First-principles data

orthorhombic BaSrMgSbP in Cmc21 | r2SCAN+rVV10 | rms displacement at 298 K (Mg, a): 0.099 Å | rms displacement at 298 K (Mg, b): 0.104 Å | rms displacement at 298 K (Mg, c): 0.113 Å | rms displacement at 298 K (Sb, a): 0.092 Å | rms displacement at 298 K (Sb, b): 0.101 Å | rms displacement at 298 K (Sb, c): 0.096 Å
monoclinic Ba4Ir3O10 in P21/c | r2SCAN | rms displacement at 298 K (Ba, a): 0.080 Å | rms displacement at 298 K (Ba, b): 0.111 Å | rms displacement at 298 K (Ba, c): 0.091 Å | rms displacement at 298 K (Ir, a): 0.064 Å | rms displacement at 298 K (Ir, b): 0.063 Å | rms displacement at 298 K (Ir, c): 0.065 Å